First-principles data

Compound & Symmetry & Method & Result \\
\hline
MgAl2Te4 & R-3m & r²SCAN+rVV10 & single-crystal elastic constant C11 70.8 GPa; single-crystal elastic constant C12 26.7 GPa; single-crystal elastic constant C13 10.5 GPa; single-crystal elastic constant C33 41.1 GPa; single-crystal elastic constant C44 10.3 GPa; single-crystal elastic constant C14 -1.3 GPa \\
monoclinic Au2 Ge1 P2 & #12 & r2SCAN meta-GGA & single-crystal elastic constant C11 186 GPa; single-crystal elastic constant C12 61.2 GPa; single-crystal elastic constant C13 72.7 GPa; single-crystal elastic constant C22 153 GPa; single-crystal elastic constant C23 72.6 GPa; single-crystal elastic constant C33 107 GPa \\
Y2AlSi2 & Immm & r2SCAN meta-GGA & single-crystal elastic constant C11 176 GPa; single-crystal elastic constant C12 55.1 GPa; single-crystal elastic constant C13 54.4 GPa; single-crystal elastic constant C22 133 GPa; single-crystal elastic constant C23 61.1 GPa; single-crystal elastic constant C33 188 GPa \\
cubic Ca3 O12 Te2 Zn3 & #230 & r2SCAN meta-GGA & single-crystal elastic constant C11 206 GPa; single-crystal elastic constant C12 77.6 GPa; single-crystal elastic constant C44 60.6 GPa \\
Pt3In2Sn2 & C2/m & r2SCAN meta-GGA & single-crystal elastic constant C46 7.2 GPa \\
hexagonal Au2 Sn3 & #194 & r2SCAN meta-GGA & single-crystal elastic constant C11 101 GPa; single-crystal elastic constant C12 72.5 GPa; single-crystal elastic constant C13 62.8 GPa; single-crystal elastic constant C33 110 GPa; single-crystal elastic constant C44 15.6 GPa \\
orthorhombic Al1 In1 S3 & #36 & r²SCAN+rVV10 & single-crystal elastic constant C11 111 GPa; single-crystal elastic constant C12 22.6 GPa; single-crystal elastic constant C13 47.8 GPa; single-crystal elastic constant C22 45.6 GPa; single-crystal elastic constant C23 11.6 GPa; single-crystal elastic constant C33 172 GPa \\
orthorhombic Ga2 Ge1 Li2 S6 & #43 & r2SCAN meta-GGA & single-crystal elastic constant C44 12.3 GPa; single-crystal elastic constant C55 22.0 GPa; single-crystal elastic constant C66 19.4 GPa \\
tetragonal As2 Mg1 Ni7 & #139 & r2SCAN meta-GGA & single-crystal elastic constant C11 218 GPa; single-crystal elastic constant C12 122 GPa; single-crystal elastic constant C13 141 GPa; single-crystal elastic constant C33 207 GPa; single-crystal elastic constant C44 80.8 GPa; single-crystal elastic constant C66 73.4 GPa \\
Ba2IrO4 & I41/acd & r2SCAN meta-GGA & single-crystal elastic constant C11 222 GPa; single-crystal elastic constant C12 106 GPa; single-crystal elastic constant C13 69.9 GPa; single-crystal elastic constant C33 171 GPa; single-crystal elastic constant C44 39.4 GPa; single-crystal elastic constant C66 61.2 GPa \\
rhombohedral Ca1 Cu2 Ga4 Pd1 & #166 & r2SCAN meta-GGA & single-crystal elastic constant C11 157 GPa; single-crystal elastic constant C12 70.0 GPa; single-crystal elastic constant C13 40.1 GPa; single-crystal elastic constant C33 114 GPa; single-crystal elastic constant C44 36.2 GPa; single-crystal elastic constant C14 -21.8 GPa \\
Ca2IrGe2 & C2/m & r2SCAN meta-GGA & single-crystal elastic constant C44 52.2 GPa; single-crystal elastic constant C55 46.2 GPa; single-crystal elastic constant C66 47.7 GPa; single-crystal elastic constant C15 -8.9 GPa; single-crystal elastic constant C25 6.9 GPa; single-crystal elastic constant C35 1.1 GPa \\